## nickeline (nickel arsenide) (space group P63/mmc)
r2SCAN results
cell volume V: 56.36 Å³
number of formula units Z: 2

## Co4FeNi8 (space group C2/m)
PBEsol results
cell volume V: 271.7 Å³
number of atoms in the cell: 26
volume per atom: 10.45 Å³

## Hf3ORh (space group Cmcm)
r2SCAN results
cell volume V: 324.6 Å³
number of formula units Z: 4
volume per atom: 16.23 Å³

## Ta2Ti2W3 (space group R-3m)
SCAN results
cell volume V (hexagonal axes, 21 atoms): 338.5 Å³

## MgPbSe2 (space group P-6m2)
r²SCAN+rVV10 results
cell volume V (8 atoms): 265.4 Å³
volume per atom: 33.17 Å³

## Cd12Gd3Mg (space group P-6m2)
r2SCAN results
cell volume V (16 atoms): 371.8 Å³

## ZrO2 (space group Pca21)
rigid-ion Morse (force field) results
cell volume V (12 atoms): 137.0 Å³
volume per atom: 11.41 Å³

## CdSe3TeZn3 (space group R3m)
vdW-DF2 results
cell volume V (hexagonal axes): 701.3 Å³
number of atoms in the cell: 24

## Ge5SiSn6 (space group Cm)
PW91 results
cell volume V: 725.2 Å³
number of formula units Z: 2

## hcp lithium metal
optB88-vdW results
cell volume V: 39.54 Å³
number of atoms in the cell: 2
volume per atom: 19.77 Å³

## BiIn2Sb (space group I-42d)
r²SCAN+rVV10 results
cell volume V (16 atoms): 579.4 Å³

## BAl2PAs2 (space group Immm)
vdW-DF3-opt2 results
cell volume V: 193.2 Å³
number of formula units Z: 2

## MoWO4 (space group P4/mmm)
optB88-vdW results
remark: doubtful: a missing or small moment may come from starting with too little spin, or none
cell volume V: 59.82 Å³
number of formula units Z: 1
volume per atom: 9.970 Å³

## Ge4SSeSn4Te6 (space group P-1)
N12 results
cell volume V: 438.3 Å³
number of formula units Z: 1

## strontium disulfide (space group C2/c)
r²SCAN+rVV10 results
cell volume V: 302.8 Å³
number of atoms in the cell: 12

## Dy3Co2Ga9 (space group Immm)
r2SCAN results
cell volume V: 476.3 Å³
number of atoms in the cell: 28

## RhSr2Zn (space group R3m)
PBEsol results
cell volume V (hexagonal axes): 375.4 Å³
number of atoms in the cell: 12

## Hf3Ti3Mo2Ga4 (space group C2/m)
HSE06 results
cell volume V (24 atoms): 407.1 Å³
volume per atom: 16.96 Å³

## BaIrF6 (space group R-3m)
r2SCAN results
cell volume V (hexagonal axes, 24 atoms): 353.8 Å³
volume per atom: 14.74 Å³

## BrCl2ISr2 (space group R3m)
PBE results
cell volume V (hexagonal axes): 641.7 Å³
number of formula units Z: 3

## zinc-blende BeS (space group F-43m)
PBEsol+D3(BJ) results
cell volume V: 111.1 Å³
number of atoms in the cell: 8

## GaO6Y3 (space group Cmc21)
r2SCAN results
cell volume V: 530.4 Å³
number of atoms in the cell: 40
volume per atom: 13.26 Å³

## AlIrU (space group P-62m)
r2SCAN results
cell volume V: 170.7 Å³
number of atoms in the cell: 9

## Ba2YMgTe5 (space group Cmc21)
r²SCAN+rVV10 results
cell volume V: 1279 Å³
number of atoms in the cell: 36
volume per atom: 35.52 Å³

## zinc selenide
PBEsol+SOC results
cell volume V: 179.4 Å³
number of atoms in the cell: 8
volume per atom: 22.43 Å³

## AlCo2Ni (space group Fm-3m)
PBEsol results
cell volume V (16 atoms): 174.1 Å³

## Pd16B3 (space group C2/c)
LDA results
cell volume V (76 atoms): 1002 Å³

## CdSnS2 (space group Pmmm)
PET-OMat-S (machine-learned potential) results
cell volume V: 275.2 Å³
number of atoms in the cell: 12

## MgAg9Al2 (space group P4/mmm)
r2SCAN results
cell volume V (12 atoms): 203.3 Å³

## 15R-ZnS (space group R3m)
PBE results
cell volume V (hexagonal axes): 605.7 Å³
number of atoms in the cell: 30

## CuLiMn3Se4 (space group Pccm)
r2SCAN results
cell volume V: 408.6 Å³
number of atoms in the cell: 18

## In4P3As (space group Amm2)
GFN1-xTB (tight binding) results
cell volume V: 430.6 Å³
number of formula units Z: 2
volume per atom: 26.91 Å³